Calculated properties

[r2SCAN+SOC] In3AlAsSb3 [Amm2]: conventional cell volume = 511.6 Å³, number of formula units Z = 2
[optPBE-vdW] Ru3Mo4 [I4/mmm]: unit cell volume = 215.0 Å³, number of formula units Z = 2
[DFT (PBEsol)] Rb2CdSnIBr5 [Pmmm]: unit cell volume (10 atoms) = 364.5 Å³
[DFT (PBE)] aluminum monophosphide (AlP) [R-3m]: conventional cell volume (hexagonal axes) = 91.98 Å³, number of atoms in the cell = 6
[DFT (PBE)] MgZn4S5 [R3m]: unit cell volume (hexagonal axes) = 622.2 Å³, number of atoms in the cell = 30, volume per atom = 20.74 Å³
[HISS] LaCu2Ge2 [I4/mmm]: conventional cell volume (Z = 2) = 181.1 Å³
[WC] TiVO4 [Cmmm]: conventional cell volume (Z = 2) = 120.7 Å³
[optB86b-vdW] beta-stannous sulfide [Cmcm]: cell volume V (Z = 4) = 191.5 Å³
[MS-B86bl] RbKO [P42/mmc]: conventional cell volume = 155.2 Å³, number of formula units Z = 2
[r2SCAN+rVV10] K2Ce2S5 [Cmce]: conventional cell volume (36 atoms) = 898.9 Å³
[DFT (r2SCAN)] HfZr4Ag [P4/mmm]: unit cell volume = 132.4 Å³, number of formula units Z = 1, volume per atom = 22.06 Å³
[DFT (r2SCAN)] LaAl4C3N [C2/m]: cell volume V = 449.6 Å³, number of atoms in the cell = 36, volume per atom = 12.49 Å³
[r2SCAN+rVV10] Ag3SbSe2S2 [C2]: cell volume V (16 atoms) = 389.4 Å³
[DFT-LDA] CaMg2As2 [P-3m1]: volume of the conventional unit cell (5 atoms) = 112.3 Å³, volume per atom = 22.45 Å³
[DFT (r2SCAN)] Y3NiPd2In3 [P-62m]: volume of the unit cell = 190.1 Å³, number of atoms in the cell = 9
[PBE+U] Mg2CrBiO6 [Cmcm]: cell volume = 549.2 Å³, number of formula units Z = 4, volume per atom = 13.73 Å³
[DFT (r2SCAN)] Li2MgCl4 [Cmmm]: unit cell volume (Z = 2) = 269.2 Å³
[WC] In4BSb5 [R3m]: conventional cell volume (hexagonal axes, 30 atoms) = 954.8 Å³
[DFT (r2SCAN)] Rh5AuGa4 [P4/mmm]: volume of the conventional unit cell (Z = 1) = 139.9 Å³, volume per atom = 13.99 Å³
[PET-MAD-S 1.6 (machine-learned potential)] SrSe2 [C2/c]: unit cell volume = 353.7 Å³, number of atoms in the cell = 12
[DFT (r2SCAN)] MgCuGaTe3 [Cm]: conventional cell volume (Z = 2) = 353.5 Å³, volume per atom = 29.46 Å³
[DFT (PBE)] ZnCd4SSe2Te2 [Cm]: unit cell volume = 599.0 Å³, number of formula units Z = 2
[MACE-MPA-0 (machine-learned potential)] PbCaRu2O6 [I-42m]: unit cell volume = 246.9 Å³, number of atoms in the cell = 20
[rSCAN] ordered GaP0.5As0.5 [Cm]: volume of the unit cell = 346.9 Å³, number of atoms in the cell = 16
[rSCAN] SiCO4 [P2_1]: unit-cell volume = 126.3 Å³, number of atoms in the cell = 12, volume per atom = 10.52 Å³
[SevenNet-l3i5 (machine-learned potential)] Hf2CS MAX phase: volume of the unit cell = 119.4 Å³, number of atoms in the cell = 8
[DFT (r2SCAN)] HgBe26Se27 [F-43m]: volume of the unit cell = 3812 Å³, number of formula units Z = 4
[DFT (r2SCAN)] Ca2IrN2 [I4/mmm]: unit cell volume (Z = 2) = 160.7 Å³
[DFT (r2SCAN)] Y3Ag2Al7 [R-3m]: conventional cell volume (hexagonal axes, Z = 3) = 695.3 Å³
[DFT (PBEsol)] L12 Pt3Ga [Pm-3m]: unit-cell volume (4 atoms) = 58.99 Å³, volume per atom = 14.75 Å³
[DFT (r2SCAN)] Y8Se3 [R-3m]: volume of the unit cell (hexagonal axes, 33 atoms) = 966.1 Å³
[DFT (r2SCAN)] Fe2CoRuSb8 [P2/m]: unit cell volume (Z = 1) = 247.9 Å³, volume per atom = 20.66 Å³